vdW-DF3-opt1 gives V3Ti (P4/mmm, No. 123) a volume of the conventional unit cell of 55.04 Å³, a number of atoms in the cell of 4 and a volume per atom of 13.76 Å³.
GFN1-xTB (tight binding) gives Al3PAs2 (I-4m2, No. 119) a unit cell volume (12 atoms) of 258.3 Å³.
PBE0 gives CaCl2 (Fm-3m) a unit cell volume (Z = 4) of 303.0 Å³.
r²SCAN+rVV10 predicts that CsRhS2 (R3m) has a cell volume (hexagonal axes) of 266.0 Å³ and a number of formula units Z of 3.
DFT (PBEsol) predicts that InCuSc2 (P4/mmm, No. 123) has a cell volume V (Z = 1) of 76.48 Å³.
DFT (PBEsol) gives Fe3Ge (Pm-3m, No. 221) a volume of the unit cell of 46.55 Å³ and a number of formula units Z of 1.
DFT (PBE) gives rutile tungsten dioxide (P42/mnm, No. 136) a volume of the unit cell of 67.72 Å³ and a number of atoms in the cell of 6.
PET-OMat-S (machine-learned potential) gives Mg2BaSb2 (I4/mmm, No. 139) a unit-cell volume (Z = 2) of 313.7 Å³.
SevenNet-0 (machine-learned potential) predicts that RuNb2TiN2 (Imm2, No. 44) has a cell volume of 155.1 Å³, a number of formula units Z of 2 and a volume per atom of 12.93 Å³.
DFT (PBEsol) predicts that Ag3Ni3Sb2 (P4mm, No. 99) has a unit-cell volume of 124.4 Å³ and a number of formula units Z of 1.
DFT (r2SCAN) gives NpCrS3 (Pnma, No. 62) a unit cell volume (Z = 4) of 377.0 Å³ and a volume per atom of 18.85 Å³.
DFT (r2SCAN) gives ScZrInGa (P4mm) a cell volume V of 81.24 Å³ and a number of formula units Z of 1.